Calculated properties

GAM predicts that cubic Au1 Cd1 Sn1 in F-43m has a volume of the conventional unit cell of 317.6 Å³ and a number of atoms in the cell of 12.

DFT (LDA) predicts that cubic Cl1 Tl1 in F-43m has a volume of the conventional unit cell (8 atoms) of 329.9 Å³.

LAK gives cubic Co1 Zn1 in Pm-3m a volume of the conventional unit cell (2 atoms) of 25.27 Å³ and a volume per atom of 12.63 Å³.

DFT-r2SCAN predicts that orthorhombic Er1 Si1 in Cmcm has a volume of the conventional unit cell of 166.6 Å³ and a number of atoms in the cell of 8.

r²SCAN+rVV10 predicts that Ti3Sn in Pm-3m has a volume of the conventional unit cell of 72.96 Å³ and a number of atoms in the cell of 4.

DFT-PBEsol predicts that trigonal Ag1 Bi2 Hg2 La1 in P-3m1 has a volume of the conventional unit cell of 155.1 Å³ and a number of formula units Z of 1.

DFT-r2SCAN gives half-Heusler HoPdSb a volume of the conventional unit cell (12 atoms) of 279.7 Å³ and a volume per atom of 23.31 Å³.

OFR2 gives hexagonal Ge1 Mg4 Pd2 Sn1 in P-6m2 a volume of the conventional unit cell of 147.8 Å³ and a number of formula units Z of 1.